Computed values

Calculations on a (100) film of HfRhSi (about 13 Å thick, with Zr for the outermost Hf) with DFT-HSE06 yield a work function of 2.58 eV.